First-principles data

Formula & Space group & System & Method & Result & measured \\
\hline
triclinic RbHfZr2I6 & P-1, triclinic & without spin polarization & r²SCAN+D3 & ρ 5.72 g cm⁻³ & - \\
HfSnS4 & I-4 & - & PBEsol & ρ 4.255 g cm⁻³; nearest-neighbor distance averaged over all atoms 2.391 Å; a-axis lattice constant 5.654 Å; c-axis lattice parameter 10.39 Å; mean distance d_avg of the 4 nearest atoms from the Hf site 2.387 Å & - \\
tetragonal K3ZnH5 & I4/mcm, tetragonal & - & r2SCAN & ρ 2.01 g cm⁻³; decomposition energy ΔEd (compound minus competing phases) -1 meV atom⁻¹; E_coh 2.06 eV/atom & - \\
tetragonal ErPt2Si2 & P4/nmm, tetragonal & - & r2SCAN & ρ 12.05 g cm⁻³; decomposition energy ΔEd (compound minus competing phases) -57 meV atom⁻¹; DOS at EF 0.42 per eV per atom & - \\
trigonal Ag3O & P-31m, trigonal & - & optB86b-vdW & ρ 9.26 g cm⁻³; decomposition energy ΔEd (compound minus competing phases) -11 meV atom⁻¹; DOS at EF 0.18 per eV per atom & - \\
rhombohedral Ca2CoMoO6 & R3, rhombohedral & - & r²SCAN+U & ρ 4.68 g cm⁻³; decomposition energy ΔEd (compound minus competing phases) 31 meV atom⁻¹ & - \\
tetragonal Ba2LuBiO6 & I4/m, tetragonal & - & r2SCAN & ρ 8.09 g cm⁻³; decomposition energy ΔEd (compound minus competing phases) -98 meV atom⁻¹; E_coh 5.45 eV/atom & - \\
tetragonal Ba2CoNbO6 & I4/mmm, tetragonal & - & r²SCAN+U & ρ 6.51 g cm⁻³; decomposition energy ΔEd (compound minus competing phases) 19 meV atom⁻¹ & - \\
monoclinic La3DyFe4O12 & Pm, monoclinic & - & r²SCAN+U & ρ 6.88 g cm⁻³; decomposition energy ΔEd (compound minus competing phases) 12 meV atom⁻¹ & - \\
NbRhCo2 & P4/mmm & - & PBEsol & ρ 10.42 g cm⁻³; nearest-neighbor distance averaged over all atoms 2.598 Å; a-axis lattice constant 3.703 Å; c-axis lattice parameter 3.645 Å; mean distance d_avg of the 12 nearest atoms from the Nb site 2.605 Å & - \\
Er2NiSn6 & Cmmm & - & r2SCAN & ρ 8.53 g cm⁻³; decomposition energy ΔEd (compound minus competing phases) 84 meV atom⁻¹; DOS at EF 0.37 per eV per atom & - \\
hexagonal Lu3Si5 & P-62m, hexagonal & - & r2SCAN & ρ 7.64 g cm⁻³; decomposition energy ΔEd (compound minus competing phases) 3 meV atom⁻¹; E_coh 5.18 eV/atom; DOS at EF 0.33 per eV per atom & - \\
elpasolite Cs2LiYBr6 & - & - & r²SCAN+rVV10 & ρ 4.24 g cm⁻³; decomposition energy ΔEd (compound minus competing phases) -16 meV atom⁻¹; E_coh 3.74 eV/atom & Cs2LiYBr6 (elpasolite, Fm-3m): density 4.15 g/cm³ (single crystal, Ce-doped) \\
Co4RhH & I4/m & - & r2SCAN & ρ 9.32 g cm⁻³; decomposition energy ΔEd (compound minus competing phases) 73 meV atom⁻¹; E_coh 4.38 eV/atom; DOS at EF 0.78 per eV per atom & - \\
arsenopyrite FeAsS & - & - & r2SCAN & ρ 6.34 g cm⁻³; decomposition energy ΔEd (compound minus competing phases) 5 meV atom⁻¹; E_coh 3.86 eV/atom & density 6.1 g/cm³ (arsenopyrite, specific gravity) \\
monoclinic ordered Rb0.5Na0.5N3 & C2/c, monoclinic & - & r2SCAN & ρ 2.24 g cm⁻³; decomposition energy ΔEd (compound minus competing phases) 24 meV atom⁻¹; E_coh 3.95 eV/atom & - \\
tetragonal AgGaSnSe4 & I-4, tetragonal & - & r²SCAN+rVV10 & ρ 5.44 g cm⁻³; decomposition energy ΔEd (compound minus competing phases) 11 meV atom⁻¹; E_coh 3.40 eV/atom & AgGaSnSe4 (tetragonal): density 5.419 g/cm³ (calculated from X-ray cell) \\
tetragonal Cu3BrCl2 & P42/mmc, tetragonal & - & r²SCAN+rVV10 & ρ 3.77 g cm⁻³; decomposition energy ΔEd (compound minus competing phases) 143 meV atom⁻¹; E_coh 3.11 eV/atom & - \\
tetragonal Ta2B & I4/mcm, tetragonal & - & r2SCAN & ρ 15.19 g cm⁻³; decomposition energy ΔEd (compound minus competing phases) 31 meV atom⁻¹; E_coh 7.95 eV/atom; DOS at EF 0.44 per eV per atom & density 15.24 g/cm³ (X-ray density) \\
tetragonal Ra2CrWO6 & I4/mmm, tetragonal & - & r²SCAN+U & ρ 8.99 g cm⁻³ & - \\
orthorhombic Cs2Te & Pnma, orthorhombic & - & PBE & ρ 3.98 g cm⁻³; decomposition energy ΔEd (compound minus competing phases) 17 meV atom⁻¹; E_coh 2.31 eV/atom & density 4.3 g/cm³ (pycnometric) \\
Ba4Fe4O11 & Cmmm & - & r2SCAN & ρ 6.27 g cm⁻³; E_coh 5.33 eV/atom & - \\
orthorhombic Li2SiN2 & Ibam, orthorhombic & - & r2SCAN & ρ 2.43 g cm⁻³; E_coh 4.53 eV/atom & - \\
DyFeGe2 & P21/m & - & r2SCAN & ρ 8.33 g cm⁻³; decomposition energy ΔEd (compound minus competing phases) 83 meV atom⁻¹; DOS at EF 0.47 per eV per atom & - \\